Computed values

CaGa2O4 (space group P21/c) was studied in r²SCAN, where its n-type DOS effective mass equals 0.38 m₀, its N_c at room temperature equals 5.9e+18 per cm³, its energy separation between the two lowest conduction bands equals 1.68 eV, its effective mass (holes) equals 31 m₀, its valence band DOS mass equals 17 m₀ and its effective DOS N_v (T = 300 K) equals 1.7e+21 per cm³.
Within r2SCAN+rVV10, CH4CsN3 (space group Pnma) is found to have an n-type DOS effective mass of 7.2 m₀, a N_c at room temperature of 4.9e+20 per cm³, an energy separation between the two lowest conduction bands of 0.00 eV, an effective mass (holes) of 2.7 m₀, a valence band DOS mass of 4.0 m₀ and an effective DOS N_v (T = 300 K) of 2e+20 per cm³.
BSeF (space group P21/m) was studied in r2SCAN+rVV10, where its n-type DOS effective mass equals 2.3 m₀, its N_c at room temperature equals 8.6e+19 per cm³, its energy separation between the two lowest conduction bands equals 2.31 eV, its effective mass (holes) equals 0.76 m₀, its valence band DOS mass equals 2.3 m₀ and its effective DOS N_v (T = 300 K) equals 8.7e+19 per cm³.
AgAuF6 (space group P312) was studied in r²SCAN, where its n-type DOS effective mass equals 2.3 m₀, its N_c at room temperature equals 9e+19 per cm³, its energy separation between the two lowest conduction bands equals 0.17 eV, its effective mass (holes) equals 1.7 m₀, its valence band DOS mass equals 6.6 m₀ and its effective DOS N_v (T = 300 K) equals 4.2e+20 per cm³.
Li4CoRuO6 (space group C2) was studied in r2SCAN+U, where its n-type DOS effective mass equals 17 m₀, its N_c at room temperature equals 1.8e+21 per cm³, its energy offset of the next same-spin conduction band equals 0.01 eV, its effective mass (holes) equals 7.8 m₀, its valence band DOS mass equals 11 m₀ and its effective DOS N_v (T = 300 K) equals 8.9e+20 per cm³.